* orthorhombic ZrSi$_2$ (021) on orthorhombic RuSb$_2$ (010): r²SCAN+rVV10 with HSE06 band edges (remark: this method failed a lab check: a barrier's change between two metals on one substrate) φ$_{Bn}$ -0.10 eV, φ$_{Bp}$ 0.62 eV
* orthorhombic Cs$_2$Ag$_2$HfS$_4$ [C222, No. 21]: r²SCAN + SOC r2SCAN+SOC band gap 2.56 eV
* orthorhombic Ni$_6$In$_2$AlSn$_3$ [Pmm2, No. 25]: DFT (r2SCAN) EFG V$_{zz}$ (Al) -3.34 ×10²¹ V/m², (V$_{xx}$ − V$_{yy}$)/V$_{zz}$ at the Al site 0.03, absolute value of eQV_zz/h at the aluminum nucleus 11.8 MHz, maximum aluminum nuclear quadrupole resonance (NQR) frequency 3.55 MHz
* NaSr3Be3(BO3)3F4 [R3m]: DFT (r2SCAN) phonon free energy at 50 K 91 meV per atom, phonon free energy at 100 K 89 meV per atom, phonon free energy at 200 K 80 meV per atom, phonon free energy at 298 K 65 meV per atom, phonon free energy at 600 K -13 meV per atom, phonon free energy at 1000 K -167 meV per atom
* rhombohedral ZrSnO$_3$ [R$\bar{3}$, No. 148]: r²SCAN+rVV10 and r²SCAN valence-band Fröhlich constant 1.63, polaronic binding energy of a hole 118 meV, m* (hole polaron) 0.80 m₀, average energy of the polar longitudinal-optic modes 71 meV
* orthorhombic Cd$_2$Zn$_3$S$_2$Se$_3$ [Imm2, No. 44]: DFT (r2SCAN) lowest optical phonon frequency at Γ (imaginary shown as negative) 34.52 1/cm, direction-averaged optical dielectric constant 6.130, orientationally averaged refractive index in the long-wavelength limit 2.476
* orthorhombic BaPd$_5$Bi$_2$ [Immm, No. 71]: DFT (r2SCAN) Re(ε) at 633 nm -3.5, absorptive part ε$_2$ of the complex permittivity for 633 nm light 15
* orthorhombic Sc$_5$Sb$_4$Se [Immm, No. 71]: DFT (r2SCAN) V/N 24.4 Å3/atom